Computed values

PbO (P4/nmm) by DFT-r2SCAN => average electron effective mass 0.51 m₀
Ti3InH3 (Pm-3n) by DFT-r2SCAN => ρ 5.54 g/cm3, E_hull (compound itself excluded from the hull) -17 meV atom⁻¹, cohesive energy 3.80 eV per atom, DOS at the Fermi level 0.42 per eV per atom
VOCl (Pmmn) by r2SCAN+U => bulk modulus 32 GPa
ordered In0.5Al0.5P (P-4m2), fixed GaAlP2 cell by DFT-PBEsol => directional harmonic mean hole mass ⟨1/m_h*⟩⁻¹ 0.278 m₀
CuFeSe2 (Fmm2) by DFT-r2SCAN => maximal altermagnetic spin-splitting energy 0.33 eV, average altermagnetic (AM) splitting of opposite-spin bands 0.069 eV, energy by which the lowest altermagnetic ordering is favored over its best non-AM competitor 23.3 meV per magnetic atom
NiMn2VO6 (P1) by r2SCAN+U+rVV10 (remark: the magnetic order is undecided) => total magnetic moment per atom 0.5 Bohr magnetons per atom
YScO3 (Ibca) by DFT-HSE06 => calculated E_g 5.6 eV; vs experimental value: YScO3 (amorphous): band gap = 6.0 eV (film)
ordered IrGe0.5Si0.5 (Fm-3m) by r2SCAN+D3(BJ) (remark: doubtful) => orientationally averaged unscreened plasma frequency 7.401 eV, (ρλ)_avg over directions 8.227 10⁻¹⁶ Ω m²
Pb3WO6 (Pc) by DFT-HSE06 => calculated direct gap E_g^dir 3.46 eV
SrLaNiO4 (I4mm) by r2SCAN+U => ρ 6.37 g/cm3, DOS at the Fermi level 0.12 per eV per atom
BaMg2BiAs (C2/m) by PET-OMAD-S (machine-learned potential) => V/N 30 Å^3/atom
Ti2VFe4Al (P4/mmm) by DFT-r2SCAN => ρ 6.86 g/cm3, E_hull (compound itself excluded from the hull) 45 meV atom⁻¹, cohesive energy 4.75 eV per atom, DOS at the Fermi level 0.08 per eV per atom